Computed values

| compound | symmetry | theory | result |
|---|---|---|---|
| Ac6OsO12 | R-3, #148 | r²SCAN | hole effective mass in the ab plane 10 m_0; hole effective mass along the c axis 11 m_0 |
| SrLaPd2 | Amm2, #38 | r²SCAN | avg. Bader charge (Sr) 1.29 e; avg. Bader charge (La) 1.40 e; avg. Bader charge (Pd) -1.35 e |
| Dy2ReO5 | I4/m | r²SCAN | energy separation between the two lowest conduction bands 0.04 eV; hole mass 3.3 m_0; hole density-of-states effective mass 14 m_0; Nv at 300 K 1.3e+21 cm^-3 |
| Ba5OSe4 | I4, #79 | r2SCAN+rVV10 | VB1–VB2 splitting 0.00 eV |